Formula; Symmetry; Functional; Result
MgCd₂Sc₆In₃; C2/m; r²SCAN; unit cell volume (24 atoms) 532.5 Å³
ZnHfN₂; P3m1; PBEsol; unit cell volume (Z = 1) 47.52 Å³
Na₃Bi₂NpS₆; C2/m; r²SCAN; unit cell volume (Z = 2) 575.8 Å³
ScInN₂; P4/mmm; PET-MAD-S 1.6 (machine-learned potential); "volume of the conventional unit cell 47.93 Å³; number of formula units Z 1; volume per atom 11.98 Å³"
NiSi₂; Fm3̄m; CHGNet 0.3.0 (machine-learned potential); unit cell volume (12 atoms) 157.2 Å³
CsYTe₃O₈; R3̄; revPBE; "unit cell volume (hexagonal axes, 78 atoms) 1485 Å³; volume per atom 19.04 Å³"
C₁₂H₁₇ClO₃; P1̄; r2SCAN+rVV10; conventional cell volume (66 atoms) 557.0 Å³
LaNiOs; Imma; r²SCAN; "unit cell volume 214.7 Å³; number of atoms in the cell 12"
CF₃I; Cmce; r2SCAN+rVV10; unit cell volume (Z = 8) 782.7 Å³
RbWSbO₆; P4₁22; r²SCAN; "conventional cell volume 541.4 Å³; number of formula units Z 4"
LiTlF₄; R3̄m; SevenNet-0 (machine-learned potential); "unit cell volume (hexagonal axes) 229.6 Å³; number of atoms in the cell 18"
RhCo; Pm3̄m; PBEsol; conventional cell volume (2 atoms) 24.94 Å³